First-principles data

When A15 PtMo3 in Pm-3n is calculated with optB86b-vdW, the enthalpy of formation is -0.11 eV/atom.

We ran DD-RSH-CAM on an oxygen vacancy in A-type Y2O3 (Wyckoff position 1a (0, 0, 0)) (remark: further charges may be stable) and found that its ε(2+/0) − Ev is 5.31 eV and its Ec − ε(2+/0) is 1.71 eV.

When BiGaIn2 in P4/mmm is calculated with r²SCAN+rVV10, the R at λ = 450 nm is 86 %, the R at λ = 550 nm is 85 %, the R at λ = 633 nm is 86 % and the R at λ = 650 nm is 86 %.

We ran HSEsol on a (001) film of Pd2AuCu2 (about 9 Å thick ({110} on the underlying tetragonal axes), with Ni for the outermost Pd) (remark: doubtful) and found that its workfunction is 4.40 eV.

When Co2TaB4 in Immm is calculated with r2SCAN, the 44 component of the elastic stiffness tensor in Voigt notation is 214 GPa, the 55 component of the elastic stiffness tensor in Voigt notation is 205 GPa and the 66 component of the elastic stiffness tensor in Voigt notation is 217 GPa.

We ran r²SCAN+rVV10 on the (110) face of GaAgTeSe in I212121 (terminated by AgGaTe2 over Se, from the bulk band edges) and found that its conduction band minimum below the vacuum level is 4.57 eV.

We ran r²SCAN+rVV10 on P42/mnm MoO2(101) on top of P63/mmc Hf2S(0001) and found that its work of separation W_sep is 4.62 J m-2 and its minimum distance across the interface d_min is 2.09 Å.

We ran r²SCAN+rVV10 on C7H14O6P2 in C2/c and found that its energy above hull (E_hull) is 144 meV/atom, its cohesive energy of the solid is 4.48 eV/atom and its theoretical density is 1.62 g cm⁻³.

When SnPd2S3 in P-3m1 is calculated with r2SCAN, the B0 is 55 GPa.

When FeNi2Nb in P4/mmm is calculated with r2SCAN, the electronic density of states near the Fermi level (within about 0.2 eV) is 0.934 states/eV per atom, the mean carrier speed at the Fermi energy is 2.662 10⁵ m/s, the degree of spin polarisation around EF is -63.56 %, the largest on-site spin moment is 2.854 Bohr magnetons and the orbital magnetic moment of the most magnetic element is 0.039 Bohr magnetons.

We ran r2SCAN on the (100) face of antiperovskite SnCa3O (terminated by a half-occupied layer of Ca2O over CaSn) (remark: The ionisation energy lies outside the usual range, so it may be wrong) and found that its scalar surface stress ½ Tr f (positive if tensile) is 0.4 N/m.

We ran an optimally tuned hybrid (PBE-based, with a spin-orbit correction) on BeCdS2 in I-42d and found that its excess of the minimum direct energy gap over Eg as predicted by the optimally tuned hybrid is 0.00 eV.

When MoHf2Ba3O9 in C2/m is calculated with r²SCAN+U, the magnetization M is 0.00 μB/atom.

We ran r²SCAN+rVV10 on LuSBr in Pmmn and found that its ratio of bulk to shear moduli (K/G) is 1.35, its longitudinal acoustic velocity is 3.08 km/s, its shear-wave speed cs is 1.88 km/s, its vm is 2.07 km/s, its Debye temperature (ΘD) is 205 K and its minimum phonon thermal conductivity is 0.42 W/(m K).

When Cd6S2SeTe3 in P3m1 is calculated with SOGGA11-X, the computed energy gap is 2.51 eV.

When the (10-11) face of SrLiP in P63/mmc is calculated with r²SCAN+rVV10 (remark: may be polar), the surface formation energy is 1.14 J m-2.